DFT-r2SCAN run on Co1 Ge2 Pt1 [P2_1/m, monoclinic] finished: real part of the dielectric constant at a wavelength of 633 nm = 7.9, ε2 at 633 nm = 23
DFT-r2SCAN run on B4 N3 Ni4 Y3 [I4/mmm, tetragonal] finished: real part of the dielectric constant at a wavelength of 633 nm = 3.8, ε2 at 633 nm = 9.3
DFT-r2SCAN run on Ga5 Ir6 Zr1 [Cmmm, orthorhombic] finished: real part of the dielectric constant at a wavelength of 633 nm = 5.3, ε2 at 633 nm = 16
DFT-r2SCAN run on Cu1 Pb1 Sm1 [P6_3mc, hexagonal] finished: real part of the dielectric constant at a wavelength of 633 nm = 1.8, ε2 at 633 nm = 34
DFT-r2SCAN run on As1 Ni1 Zr2 [P2_1/m, monoclinic] finished: real part of the dielectric constant at a wavelength of 633 nm = 3.5, ε2 at 633 nm = 15
DFT-r2SCAN run on Ga3 Ir1 Sc3 [C2/m, monoclinic] finished: real part of the dielectric constant at a wavelength of 633 nm = -0.99, ε2 at 633 nm = 16
DFT-r2SCAN run on Mg2 Sn1 Zn2 [Cmmm, orthorhombic] finished: real part of the dielectric constant at a wavelength of 633 nm = -9.2, ε2 at 633 nm = 26
DFT-r2SCAN run on SrYAuSi3 [Fmmm] finished: real part of the dielectric constant at a wavelength of 633 nm = 10, ε2 at 633 nm = 15
DFT-r2SCAN run on Al1 Cu2 Ga1 Sc4 [R-3m, rhombohedral] finished: real part of the dielectric constant at a wavelength of 633 nm = 1.3, ε2 at 633 nm = 16
DFT-r2SCAN run on Nb1 Ti6 Zn1 [P4/mmm, tetragonal] finished: real part of the dielectric constant at a wavelength of 633 nm = -4.7, ε2 at 633 nm = 18
DFT-r2SCAN run on CaMg6Al [Amm2] finished: real part of the dielectric constant at a wavelength of 633 nm = -25, ε2 at 633 nm = 12
DFT-r2SCAN run on Ba2PaZrO6 [P4/mmm] finished: real part of the dielectric constant at a wavelength of 633 nm = 3.8, ε2 at 633 nm = 0.23